Calculated properties

crystal  space group  method  remark  result
GaAlIn2N2Sb2  Pm  LDA  -  unit cell volume 169.6 Å³; number of formula units Z 1; volume per atom 21.19 Å³
LiSm2YTe5  C2/m  r²SCAN  -  unit cell volume 3607 Å³; number of atoms in the cell 108
Y2GaBP4  Pm  PBEsol  -  unit cell volume 156.5 Å³; number of formula units Z 1
ZrTi3Mo2  Cmmm  r²SCAN  -  unit cell volume (12 atoms) 207.6 Å³; volume per atom 17.30 Å³
HfGeTe  P4/nmm  TM  -  unit cell volume (6 atoms) 123.6 Å³
calcite-type FeBO3  -  PBEsol  -  unit cell volume (hexagonal axes, Z = 6) 264.3 Å³
WFeB  Fmmm  PET-OMat-S (machine-learned potential)  -  unit cell volume 265.2 Å³; number of formula units Z 8
GaPtW6  Pm-3  r²SCAN  -  unit cell volume 124.1 Å³; number of formula units Z 1; volume per atom 15.51 Å³
BaN6  Fddd  optPBE-vdW  -  unit cell volume (Z = 8) 975.9 Å³; volume per atom 17.43 Å³
PbCuF6  P-1  r²SCAN+U  -  unit cell volume (8 atoms) 109.4 Å³
NaRbTe  F-43m  PBE+D3  -  unit cell volume (12 atoms) 520.6 Å³
Al2PSb  P-4m2  PBEsol  -  unit cell volume 98.23 Å³; number of formula units Z 1; volume per atom 24.56 Å³
SnSi4  R3m  GFN1-xTB (tight binding)  -  unit cell volume (hexagonal axes, 30 atoms) 710.8 Å³
Pt2NiScLa2C4  Pmm2  r²SCAN  -  unit cell volume (Z = 8) 1279 Å³; volume per atom 15.99 Å³
InNiAuAg  P3m1  PBEsol  -  unit cell volume (Z = 1) 65.86 Å³
CuCl2  P21/c  LDA  doubtful: it relaxed to a cell whose proportions differ from the given one's by over 8%  unit cell volume 107.9 Å³; number of atoms in the cell 6
hexagonal Gd2O3  P-3m1  PBE  -  unit cell volume 72.34 Å³; number of atoms in the cell 5
TiPbO3  R3m  HSE06  -  unit cell volume (hexagonal axes) 187.3 Å³; number of atoms in the cell 15
CoRu5Ta2  P4/mmm  SevenNet-0 (machine-learned potential)  -  unit cell volume 116.2 Å³; number of formula units Z 1; volume per atom 14.52 Å³
CuLaMg2P3  P6_3/mmc  r²SCAN+SOC  -  unit cell volume 310.9 Å³; number of atoms in the cell 14; volume per atom 22.21 Å³
ScMg2SbO6  R3  r²SCAN  -  unit cell volume (hexagonal axes, Z = 3) 330.6 Å³
SrCa3Cu  P21/m  r²SCAN  -  unit cell volume (10 atoms) 387.8 Å³; volume per atom 38.78 Å³
orthorhombic perovskite TiMgO3  -  PBEsol  -  unit cell volume 196.8 Å³; number of formula units Z 4; volume per atom 9.838 Å³
CaRb2F4  I4/mmm  r²SCAN  -  unit cell volume 274.3 Å³; number of formula units Z 2
HfTe3Se  Ama2  r²SCAN  -  unit cell volume 610.8 Å³; number of atoms in the cell 20
Al5Cu2NiRu2  Cm  r²SCAN  -  unit cell volume (20 atoms) 284.5 Å³
Hg3IrTm4  P4/mmm  r²SCAN  -  unit cell volume (Z = 1) 181.9 Å³
Ni4Ti  I4/m  r²SCAN  -  unit cell volume 112.9 Å³; number of atoms in the cell 10
Al6Cu4La  Pbam  r²SCAN  -  unit cell volume (44 atoms) 717.2 Å³
Al5Mo2Ti7  R-3m  PBE  -  unit cell volume (hexagonal axes) 675.8 Å³; number of formula units Z 3
Nb2Te2S  P21/m  r²SCAN  -  unit cell volume 231.0 Å³; number of formula units Z 2
ZnPb2S2Te  I4mm  PET-OMAD-S (machine-learned potential)  -  unit cell volume (Z = 2) 329.6 Å³